{"compound": "Zn2SiTe4", "space_group": "I-42m", "method": "r²SCAN+rVV10 and r²SCAN", "electron Frohlich coupling": 0.469, "electron polaron binding [meV]": 11, "electron polaron mass [m_e]": 0.60, "mean longitudinal polar phonon [meV]": 24}
{"compound": "K3PO3S", "space_group": "R3c", "method": "r2SCAN", "electron mass (in the ab plane) [m_e]": 0.50, "electron mass (along c) [m_e]": 0.42}